Calculated properties

We ran DFT-r2SCAN on tetragonal Na2HgSnS4 (sodium mercury tin sulfide) (I-4) and found that its calculated density is 3.80 g/cm3, its formation energy ΔE_cp relative to the most competing phases is 36 meV atom⁻¹ and its E_coh per atom is 3.01 eV atom⁻¹.